Computed values

According to r2SCAN, orthorhombic Li4Th3Si4 (Immm, no. 71) has an energy above the hull (EAH) of 0.0 meV/atom, a cohesive energy of 4.44 eV atom⁻¹, an electronic DOS g(E_F) of 0.36 per eV per atom, a Sommerfeld constant without mass enhancement of 9.5 mJ/(mol K²), a density ρ of 6.43 g cm⁻³ and a heat of formation with spin-orbit effects included of -0.555 eV atom⁻¹.
According to r2SCAN, Ca3LaSi8 (P-4m2) has an energy above the hull (EAH) of 10 meV/atom, a cohesive energy of 4.45 eV atom⁻¹, an electronic DOS g(E_F) of 0.27 per eV per atom, a Sommerfeld constant without mass enhancement of 7.8 mJ/(mol K²) and a density ρ of 3.20 g cm⁻³.
At the r2SCAN level, Hf3NiPt2GaAl2 (Amm2) shows an energy above the hull (EAH) of 17 meV/atom, a cohesive energy of 5.97 eV atom⁻¹, an electronic DOS g(E_F) of 0.20 per eV per atom, a Sommerfeld constant without mass enhancement of 4.14 mJ/(mol K²), a density ρ of 12.25 g cm⁻³ and a heat of formation with spin-orbit effects included of -0.957 eV atom⁻¹.
At the r2SCAN level, orthorhombic Ba3Sn5 (Cmcm, no. 63) shows an energy above the hull (EAH) of 11 meV/atom, a cohesive energy of 3.52 eV atom⁻¹, an electronic DOS g(E_F) of 0.46 per eV per atom, a Sommerfeld constant without mass enhancement of 8.72 mJ/(mol K²), a density ρ of 5.86 g cm⁻³ and a heat of formation with spin-orbit effects included of -0.725 eV atom⁻¹.
According to r2SCAN, orthorhombic FeCoB2 (Amm2, no. 38) has an energy above the hull (EAH) of 36 meV/atom, an electronic DOS g(E_F) of 0.43 per eV per atom, a Sommerfeld constant without mass enhancement of 4.04 mJ/(mol K²) and a density ρ of 7.27 g cm⁻³.
At the r2SCAN level, Sc3AgAl3Si2 (P-62m) shows an energy above the hull (EAH) of 13 meV/atom, a cohesive energy of 4.48 eV atom⁻¹, an electronic DOS g(E_F) of 0.55 per eV per atom, a Sommerfeld constant without mass enhancement of 11.70 mJ/(mol K²) and a density ρ of 4.01 g cm⁻³.
At the r2SCAN level, cubic ScPt7 (Fm-3m, no. 225) shows an energy above the hull (EAH) of 26 meV/atom, a cohesive energy of 6.03 eV atom⁻¹, an electronic DOS g(E_F) of 1.06 per eV per atom, a Sommerfeld constant without mass enhancement of 20.00 mJ/(mol K²), a density ρ of 18.83 g cm⁻³ and a heat of formation with spin-orbit effects included of -0.532 eV atom⁻¹.
According to r2SCAN, monoclinic Sc6Se2S3 (C2/m, no. 12) has an energy above the hull (EAH) of 53 meV/atom, a cohesive energy of 5.26 eV atom⁻¹, an electronic DOS g(E_F) of 0.47 per eV per atom, a Sommerfeld constant without mass enhancement of 12.1 mJ/(mol K²) and a density ρ of 3.99 g cm⁻³.
According to r²SCAN+rVV10, orthorhombic NiSBr (Pmmn, no. 59) has an energy above the hull (EAH) of 138 meV/atom, a cohesive energy of 3.60 eV atom⁻¹, an electronic DOS g(E_F) of 0.50 per eV per atom, a Sommerfeld constant without mass enhancement of 3.51 mJ/(mol K²) and a density ρ of 4.75 g cm⁻³.
At the r2SCAN level, tetragonal CaLaMg2Co (P4/mmm, no. 123) shows an energy above the hull (EAH) of 122 meV/atom, a cohesive energy of 2.82 eV atom⁻¹, an electronic DOS g(E_F) of 0.54 per eV per atom, a Sommerfeld constant without mass enhancement of 6.35 mJ/(mol K²) and a density ρ of 3.49 g cm⁻³.
According to r2SCAN, tetragonal CaAlSi (I41md, no. 109) has an energy above the hull (EAH) of 12 meV/atom, a cohesive energy of 3.88 eV atom⁻¹, an electronic DOS g(E_F) of 0.35 per eV per atom, a Sommerfeld constant without mass enhancement of 2.46 mJ/(mol K²) and a density ρ of 2.39 g cm⁻³.
According to r2SCAN, ScIrTe (F-43m) has an energy above the hull (EAH) of 76 meV/atom, a cohesive energy of 5.49 eV atom⁻¹, an electronic DOS g(E_F) of 0.004 per eV per atom, a Sommerfeld constant without mass enhancement of 0.03 mJ/(mol K²), a density ρ of 9.68 g cm⁻³ and a heat of formation with spin-orbit effects included of -0.993 eV atom⁻¹.
According to r²SCAN+rVV10, monoclinic CuAmBr6 (C2/m, no. 12) has an energy above the hull (EAH) of 94 meV/atom, a cohesive energy of 2.94 eV atom⁻¹, an electronic DOS g(E_F) of 0.20 per eV per atom, a Sommerfeld constant without mass enhancement of 3.84 mJ/(mol K²), a density ρ of 5.45 g cm⁻³ and a heat of formation with spin-orbit effects included of -1.016 eV atom⁻¹.
At the r2SCAN level, orthorhombic V12IrSi3 (Pmmm, no. 47) shows an energy above the hull (EAH) of 3 meV/atom, a cohesive energy of 5.34 eV atom⁻¹, an electronic DOS g(E_F) of 0.96 per eV per atom, a Sommerfeld constant without mass enhancement of 36.3 mJ/(mol K²), a density ρ of 7.11 g cm⁻³ and a heat of formation with spin-orbit effects included of -0.523 eV atom⁻¹.
At the r2SCAN level, triclinic Pd4Cu7Ag (P-1, no. 2) shows an energy above the hull (EAH) of 44 meV/atom, a cohesive energy of 3.94 eV atom⁻¹, an electronic DOS g(E_F) of 0.31 per eV per atom, a Sommerfeld constant without mass enhancement of 8.8 mJ/(mol K²) and a density ρ of 10.28 g cm⁻³.
At the r2SCAN level, orthorhombic BaCa4Mg (Pmma, no. 51) shows an energy above the hull (EAH) of 42 meV/atom, a cohesive energy of 2.00 eV atom⁻¹, an electronic DOS g(E_F) of 0.86 per eV per atom, a Sommerfeld constant without mass enhancement of 12.18 mJ/(mol K²) and a density ρ of 2.02 g cm⁻³.
According to r2SCAN, tetragonal CaRhIrGa2 (I-4m2, no. 119) has an energy above the hull (EAH) of 0.0 meV/atom, a cohesive energy of 4.79 eV atom⁻¹, an electronic DOS g(E_F) of 0.23 per eV per atom, a Sommerfeld constant without mass enhancement of 2.70 mJ/(mol K²), a density ρ of 8.69 g cm⁻³ and a heat of formation with spin-orbit effects included of -0.712 eV atom⁻¹.
At the r2SCAN level, rhombohedral Eu3ThAl8 (R3m, no. 160) shows an energy above the hull (EAH) of 3 meV/atom, a cohesive energy of 3.89 eV atom⁻¹, an electronic DOS g(E_F) of 0.52 per eV per atom, a Sommerfeld constant without mass enhancement of 14.9 mJ/(mol K²), a density ρ of 5.81 g cm⁻³ and a heat of formation with spin-orbit effects included of -0.461 eV atom⁻¹.
At the r2SCAN level, tetragonal PdPtGa4 (P4/mmm, no. 123) shows an energy above the hull (EAH) of 13 meV/atom, a cohesive energy of 4.05 eV atom⁻¹, an electronic DOS g(E_F) of 0.35 per eV per atom, a Sommerfeld constant without mass enhancement of 4.98 mJ/(mol K²), a density ρ of 9.26 g cm⁻³ and a heat of formation with spin-orbit effects included of -0.526 eV atom⁻¹.
According to r2SCAN, tetragonal Pt2CuZn5 (I4/mmm, no. 139) has an energy above the hull (EAH) of 101 meV/atom, a cohesive energy of 3.15 eV atom⁻¹, an electronic DOS g(E_F) of 0.30 per eV per atom, a Sommerfeld constant without mass enhancement of 5.76 mJ/(mol K²), a density ρ of 11.76 g cm⁻³ and a heat of formation with spin-orbit effects included of -0.299 eV atom⁻¹.
At the r²SCAN+rVV10 level, FeVTe3 (P21/m) shows an energy above the hull (EAH) of 65 meV/atom, a cohesive energy of 3.78 eV atom⁻¹, an electronic DOS g(E_F) of 0.18 per eV per atom, a Sommerfeld constant without mass enhancement of 2.15 mJ/(mol K²), a density ρ of 6.29 g cm⁻³ and a heat of formation with spin-orbit effects included of -0.300 eV atom⁻¹.
According to r2SCAN, cubic ordered Hf0.5Zr0.5Zn (Fm-3m, no. 225) has an energy above the hull (EAH) of 19 meV/atom, a cohesive energy of 4.03 eV atom⁻¹, an electronic DOS g(E_F) of 0.18 per eV per atom, a Sommerfeld constant without mass enhancement of 0.86 mJ/(mol K²), a density ρ of 9.24 g cm⁻³ and a heat of formation with spin-orbit effects included of -0.278 eV atom⁻¹.
According to r2SCAN, tetragonal ordered Hf0.25Zr0.75Zn (P4/mmm, no. 123) has an energy above the hull (EAH) of 8 meV/atom, a cohesive energy of 3.97 eV atom⁻¹, an electronic DOS g(E_F) of 0.17 per eV per atom, a Sommerfeld constant without mass enhancement of 0.80 mJ/(mol K²), a density ρ of 8.16 g cm⁻³ and a heat of formation with spin-orbit effects included of -0.302 eV atom⁻¹.
At the r2SCAN level, rhombohedral Ba6Sr7 (R-3m, no. 166) shows an energy above the hull (EAH) of 20 meV/atom, a cohesive energy of 1.90 eV atom⁻¹, an electronic DOS g(E_F) of 0.77 per eV per atom, a Sommerfeld constant without mass enhancement of 23.5 mJ/(mol K²) and a density ρ of 2.83 g cm⁻³.
At the r2SCAN level, tetragonal ZrCu2Ga2 (I4/mmm, no. 139) shows an energy above the hull (EAH) of 45 meV/atom, a cohesive energy of 4.19 eV atom⁻¹, an electronic DOS g(E_F) of 0.37 per eV per atom, a Sommerfeld constant without mass enhancement of 4.30 mJ/(mol K²) and a density ρ of 7.73 g cm⁻³.
At the r2SCAN level, tetragonal ScMg2Rh (P4mm, no. 99) shows an energy above the hull (EAH) of 67 meV/atom, a cohesive energy of 3.69 eV atom⁻¹, an electronic DOS g(E_F) of 0.45 per eV per atom, a Sommerfeld constant without mass enhancement of 4.20 mJ/(mol K²) and a density ρ of 4.19 g cm⁻³.
At the r2SCAN level, Sr2AuAl7 (P4mm) shows an energy above the hull (EAH) of 0.0 meV/atom, a cohesive energy of 3.62 eV atom⁻¹, an electronic DOS g(E_F) of 0.26 per eV per atom, a Sommerfeld constant without mass enhancement of 6.1 mJ/(mol K²), a density ρ of 4.30 g cm⁻³ and a heat of formation with spin-orbit effects included of -0.418 eV atom⁻¹.
According to r2SCAN, orthorhombic Sr8Ag3Au2 (Cmmm, no. 65) has an energy above the hull (EAH) of 79 meV/atom, a cohesive energy of 2.63 eV atom⁻¹, an electronic DOS g(E_F) of 0.85 per eV per atom, a Sommerfeld constant without mass enhancement of 26.1 mJ/(mol K²), a density ρ of 5.13 g cm⁻³ and a heat of formation with spin-orbit effects included of -0.337 eV atom⁻¹.
According to r2SCAN, Y5AuZn4 (P4/mmm) has an energy above the hull (EAH) of 6 meV/atom, a cohesive energy of 3.49 eV atom⁻¹, an electronic DOS g(E_F) of 0.83 per eV per atom, a Sommerfeld constant without mass enhancement of 19.6 mJ/(mol K²), a density ρ of 6.60 g cm⁻³ and a heat of formation with spin-orbit effects included of -0.503 eV atom⁻¹.
At the r2SCAN level, tetragonal VRh6Ir (P4/mmm, no. 123) shows an energy above the hull (EAH) of 58 meV/atom, a cohesive energy of 5.73 eV atom⁻¹, an electronic DOS g(E_F) of 1.02 per eV per atom, a Sommerfeld constant without mass enhancement of 19.12 mJ/(mol K²), a density ρ of 13.08 g cm⁻³ and a heat of formation with spin-orbit effects included of -0.187 eV atom⁻¹.
According to r2SCAN, tetragonal Sc4Pt5In (P4/mmm, no. 123) has an energy above the hull (EAH) of 33 meV/atom, a cohesive energy of 5.86 eV atom⁻¹, an electronic DOS g(E_F) of 0.44 per eV per atom, a Sommerfeld constant without mass enhancement of 10.5 mJ/(mol K²), a density ρ of 11.89 g cm⁻³ and a heat of formation with spin-orbit effects included of -1.136 eV atom⁻¹.
At the r2SCAN level, La6Co2Ru (C2/m) shows an energy above the hull (EAH) of 119 meV/atom, a cohesive energy of 4.42 eV atom⁻¹, an electronic DOS g(E_F) of 0.73 per eV per atom, a Sommerfeld constant without mass enhancement of 15.39 mJ/(mol K²) and a density ρ of 6.67 g cm⁻³.